Computed values

formula	space group	case	method	result
C10H12ClNO3	No. 4	-	r2SCAN+rVV10	effective mass of electrons 4.70 m₀
Sn1 Te4 Th1 Tl2	No. 10	-	r2SCAN+rVV10	energy above the convex hull 10 meV/atom; cohesive energy 3.82 eV/atom; ρ_calc 7.38 g cm⁻³; E_form (SOC) -0.719 eV/atom
Ba1 Pb1	No. 63	(010) face, Ba-terminated, with Pb beneath	r2SCAN	direction-averaged surface stress (tensile positive) 0.4 N/m
Cs3 F3 H12 N4	No. 220	-	r2SCAN	Frohlich constant for electrons 4.27; stabilisation energy of the electron polaron 130 meV; conduction-band polaron mass 1.2 m₀; hole Fröhlich coupling constant 13.0; mean energy of the longitudinal polar phonons 29 meV
Ba3BN3	P4/mmm	-	PET-MAD-S 1.6 (machine-learned potential)	lowest optical-branch frequency at the BZ center (negative for an imaginary mode) -51.72 cm-1
HfAgZn14	Amm2	-	r2SCAN	mean net atomic charge of Hf from Bader analysis 1.32 e; mean net atomic charge of Ag from Bader analysis -0.42 e; mean net atomic charge of Zn from Bader analysis -0.06 e
Au1 Ta1 Ti2	No. 123	-	r2SCAN	N_3d(EF) of Ti in states/(eV·Ti atom) 1.06; N_5d(EF) of Ta in states/(eV·Ta atom) 0.75; N_5d(EF) of Au in states/(eV·Au atom) 0.15
Ge1 Mn6 V5	No. 65	-	r2SCAN with spin–orbit coupling	magnetocrystalline anisotropy K 0.081 MJ/m³; E_MCA 0.0075 meV per magnetic atom; anisotropy field 0.56 T; magnetic hardness parameter κ 0.87; BH_max limit 27 kJ/m³; spin magnetization μ₀M 0.37 T
C2 Sc1 Ti1	No. 194	-	r2SCAN	calculated Eg 0.0 eV
Hf1 Ir1 Mg1 Rh1	No. 216	(110) face, Hf1 Ir1 Mg1 Rh1-terminated, with Hf1 Ir1 Mg1 Rh1 beneath	r2SCAN	surface energy γ 2.1 J m⁻²
Hf1 Ni1 Si3 Ti1	No. 38	-	vdW-DF3-opt2	D(E) averaged from about 0.2 eV below to about 0.2 eV above EF 0.718 states/eV per atom
Au3 Mg1 Sr2 Zn4	No. 115	-	r2SCAN	unscreened intraband plasma energy 5.23 eV; smallest principal value of unscreened ħω_p 3.85 eV; ħω of the lowest plasmon 9.39 eV; plasmonic quality factor −ε1/ε2 at 633 nm 1.1; solar absorptivity of the opaque material 27 %; luminous transmittance of a 10 nm thick film 33 %